Simulation summary

r2SCAN+D3(BJ) predicts that MnV2S6 in C2/m (remark: doubtful) has a lowest zone-center optical phonon frequency (negative if imaginary) of 108.4 1/cm.
HSE06 hybrid DFT predicts that the (100) zirconium germanate surface in I41/amd (terminated by O over ZrGeO2, from the bulk band edges) has an E_vac − E_VBM of 8.95 eV.
r2SCAN meta-GGA gives monoclinic indium tantalate a ΔEf of -2.64 eV/atom.
r2SCAN+rVV10 predicts that AsP in R3m has a shortest As–P bond length of 2.42 Å.